Calculated properties

Task: estimate the HSE result for Sc on Hf's site next to Ta on Hf's site in HfO2 (space group Pca21) (remark: some electrons of Sc_Hf–Ta_Hf(-8) may be the host's own; Sc_Hf–Ta_Hf(-8) may not be converged; shallow levels aren't counted).
Answer: lower limit of the stable charge-state range -8 e

Q: What does HSE give for La_Zr-Ta_Hf in HfZrO4 (hafnium zirconium oxide) (space group Pc, no. 7) (modeled as an ordered alloy) (remark: some electrons of La_Zr–Ta_Hf(-4) may be the host's own; shallow levels aren't counted)?
A: The lower limit of the stable charge-state range is -4 e.